First-principles data

With r2SCAN meta-GGA, we obtain for SnTaSb [Fddd] an atomic volume of 22 A^3/atom. With r²SCAN+rVV10, we obtain for Ta$_2$NaTe$_4$ [C2/m] a formation energy from the elements of -0.6 eV atom⁻¹. Calculations on In$_3$Ru [P4$_2$/mnm] (temp. 600 K) with r2SCAN meta-GGA yield a lattice heat conductivity of 1.9 W/(m·K), a phonon thermal conductivity of the isotopically pure crystal of 1.9 W/(m·K), a polycrystalline lattice thermal conductivity (100 nm grain size) of 1.4 W/(m·K), a lattice heat diffusivity of 1.1 mm²/s, a volumetric specific heat at constant volume of 1.82 MJ/(m³ K) and an anharmonic phonon linewidth as a percentage of phonon frequency (weighted by heat capacity) of 2.6. With r²SCAN+rVV10 with HSE06 band edges, we obtain for the orthorhombic Mo$_2$C(101)/trigonal Li$_2$ZrF$_6$(10-11) interface (remark: this method failed a lab check: a barrier's change between two metals on one substrate) an n-type Schottky barrier height of 1.20 eV and a p-type Schottky barrier height of 7.78 eV.